Ir1 Se8 Ti3 in R-3m, No. 166 by r2SCAN+rVV10 → bare plasma frequency ω_pl 2.70 eV, RMS Fermi velocity 4.30 ×10⁵ m/s, bulk resistivity × electron mean free path 29.5 ×10⁻¹⁶ Ω m², ħω_p,min 0.23 eV, maximum plasma frequency 3.30 eV, resistivity–mean free path product along the best axis 19.7 ×10⁻¹⁶ Ω m²
Ca3Ru2Ga9 in Immm by DFT-r2SCAN → bare plasma frequency ω_pl 3.24 eV, RMS Fermi velocity 3.73 ×10⁵ m/s, bulk resistivity × electron mean free path 19.0 ×10⁻¹⁶ Ω m², ħω_p,min 2.52 eV, maximum plasma frequency 4.04 eV, resistivity–mean free path product along the best axis 13.6 ×10⁻¹⁶ Ω m²
Mo4 Nb3 W4 in C2/m, No. 12 by DFT-r2SCAN → bare plasma frequency ω_pl 6.87 eV, RMS Fermi velocity 8.27 ×10⁵ m/s, bulk resistivity × electron mean free path 9.07 ×10⁻¹⁶ Ω m², ħω_p,min 6.62 eV, maximum plasma frequency 7.26 eV, resistivity–mean free path product along the best axis 8.00 ×10⁻¹⁶ Ω m²
Y2NiAl3 in P63/mmc by DFT-r2SCAN → bare plasma frequency ω_pl 3.39 eV, RMS Fermi velocity 3.35 ×10⁵ m/s, bulk resistivity × electron mean free path 15.2 ×10⁻¹⁶ Ω m², ħω_p,min 3.12 eV, maximum plasma frequency 3.89 eV, resistivity–mean free path product along the best axis 11.4 ×10⁻¹⁶ Ω m²
Mg4GaSn4 in I4/mmm by DFT-r2SCAN → bare plasma frequency ω_pl 6.33 eV, RMS Fermi velocity 8.82 ×10⁵ m/s, bulk resistivity × electron mean free path 11.6 ×10⁻¹⁶ Ω m², ħω_p,min 5.97 eV, maximum plasma frequency 6.51 eV, resistivity–mean free path product along the best axis 11.3 ×10⁻¹⁶ Ω m²
In1 Sn4 Sr2 in P2_1/m, No. 11 by DFT-r2SCAN → bare plasma frequency ω_pl 3.07 eV, RMS Fermi velocity 5.48 ×10⁵ m/s, bulk resistivity × electron mean free path 31.3 ×10⁻¹⁶ Ω m², ħω_p,min 1.99 eV, maximum plasma frequency 3.50 eV, resistivity–mean free path product along the best axis 24.9 ×10⁻¹⁶ Ω m²
Ge4 Pt5 Sr2 in Fmmm, No. 69 by DFT-r2SCAN → bare plasma frequency ω_pl 3.78 eV, RMS Fermi velocity 4.83 ×10⁵ m/s, bulk resistivity × electron mean free path 18.4 ×10⁻¹⁶ Ω m², ħω_p,min 2.65 eV, maximum plasma frequency 5.28 eV, resistivity–mean free path product along the best axis 10.8 ×10⁻¹⁶ Ω m²
Ru6 Sb1 Sc5 in Immm, No. 71 by DFT-r2SCAN → bare plasma frequency ω_pl 3.95 eV, RMS Fermi velocity 4.56 ×10⁵ m/s, bulk resistivity × electron mean free path 16.1 ×10⁻¹⁶ Ω m², ħω_p,min 3.18 eV, maximum plasma frequency 5.06 eV, resistivity–mean free path product along the best axis 10.7 ×10⁻¹⁶ Ω m²